First-principles data

crystal, theory, work of separation [J/m²], shortest distance across [Å], interface dipole [eV]
cubic La2O3(110)/RuGa2(111), r2SCAN+rVV10, 1.33, 1.92, -3.12